Computed values

crystal; space group; functional; remark; result
Ca2IrZn3; P63/mmc; r²SCAN; -; states at the Fermi level 0.58 per eV per atom
Ti6CuZn5; Cmmm; r²SCAN; -; "elastic constant (C11) 221 GPa; elastic constant (C12) 41.6 GPa; elastic constant (C13) 107 GPa; elastic constant (C22) 221 GPa; elastic constant (C23) 106 GPa; elastic constant (C33) 133 GPa"
Mg(NH3)2I2; C2/m; r2SCAN+rVV10; -; "energy above hull 0.0 meV/atom; cohesive energy 3.29 eV/atom; density 3.13 g/cm³; formation energy with spin-orbit coupling -0.712 eV/atom"
Ga2AsSb(110) contacted by ytterbium; -; r2SCAN with HSE06 band edges; "this method failed a lab check: a barrier's change between two contacts on one III–V crystal; this method failed a lab check: a barrier's change between two nitrides or other such compounds on Si or Ge"; "electron barrier 0.118 eV; hole barrier 0.294 eV"
Fm-3m CaF2(111) on Pnma GeSe(100); -; r2SCAN+rVV10 with HSE06 band edges; -; "valence offset (film less substrate) -4.90 eV; conduction offset (film less substrate) 3.27 eV"
CsVN2; Immm; HSE06; -; theoretical band gap 1.70 eV
FeAlGe; I4mm; r²SCAN; metallic, and in good metals electrons carry most of the heat; "bulk over shear modulus 1.59; longitudinal sound speed 6.12 km/s; transverse sound speed 3.58 km/s; mean sound speed 3.97 km/s; Debye temperature 501 K; minimum lattice thermal conductivity 1.3 W/(m K)"
Sr4SbPO; I4mm; r2SCAN+rVV10 and r2SCAN; -; mean longitudinal polar phonon 27 meV